r2SCAN+rVV10 run on BaSr2SbN [#123] finished: interband absorption edge = 1.10 eV, opaque-surface solar absorptance α_sol = 71 %, visible transmittance T_vis at a film thickness of 10 nm = 52 %, hyperbolic bandwidth = 0.00 eV, average interband contribution to Im(ε) in the 800–2500 nm range = 1.2